Simulation summary

r2SCAN gives HgBi2 [#164] a min. plasma freq. over all directions of 3.53 eV, an intraband plasma frequency maximised over crystal directions of 4.05 eV, an a-axis plasma energy ħω_p of 3.53 eV, a plasma frequency ωp along b of 3.53 eV, a c-axis plasma frequency of 4.05 eV and a root-mean-square Fermi speed ⟨v_F²⟩^(1/2) of 8.49 10⁵ m/s. r2SCAN predicts that Sc14Ni3Ga3 [#137] has a min. plasma freq. over all directions of 0.38 eV, an intraband plasma frequency maximised over crystal directions of 1.40 eV, a Fermi speed of 1.44 10⁵ m/s, a bulk resistivity times mean free path, ρ0λ of 60.0 10⁻¹⁶ Ω m², a (ρλ)_min (best transport axis) of 42.8 10⁻¹⁶ Ω m² and a ρλ along the worst axis of 301.5 10⁻¹⁶ Ω m². r2SCAN+rVV10 gives Sc3SbTe2 [#166] a min. plasma freq. over all directions of 3.15 eV, an intraband plasma frequency maximised over crystal directions of 3.34 eV, an a-axis plasma energy ħω_p of 3.15 eV, a plasma frequency ωp along b of 3.15 eV, a c-axis plasma frequency of 3.34 eV and a root-mean-square Fermi speed ⟨v_F²⟩^(1/2) of 4.51 10⁵ m/s. r2SCAN gives Ni4Pt3 [#166] a min. plasma freq. over all directions of 4.29 eV, an intraband plasma frequency maximised over crystal directions of 7.39 eV, an a-axis plasma energy ħω_p of 7.39 eV, a plasma frequency ωp along b of 7.39 eV, a c-axis plasma frequency of 4.29 eV and a root-mean-square Fermi speed ⟨v_F²⟩^(1/2) of 4.99 10⁵ m/s. r2SCAN gives Lu3NiGa5 [#189] a min. plasma freq. over all directions of 3.01 eV, an intraband plasma frequency maximised over crystal directions of 3.12 eV, a root-mean-square Fermi speed ⟨v_F²⟩^(1/2) of 5.16 10⁵ m/s, a bulk resistivity times mean free path, ρ0λ of 28.3 10⁻¹⁶ Ω m², a (ρλ)_min (best transport axis) of 25.3 10⁻¹⁶ Ω m² and a ρλ along the worst axis of 30.2 10⁻¹⁶ Ω m².